Task: estimate the r2SCAN+rVV10 result for GeTe$_3$ (No. 25).
Answer: wavelength (dip in reflectance) 630 nm and reflectance (dip in reflectance) 62 %

Task: estimate the r2SCAN + spin-orbit coupling result for Na$_3$InS$_3$ (No. 15).
Answer: valence spin splitting 0.00 meV, valence spin splitting coefficient α 0.00 eV Å, conduction spin splitting 0.00 meV and conduction spin splitting coefficient α 0.00 eV Å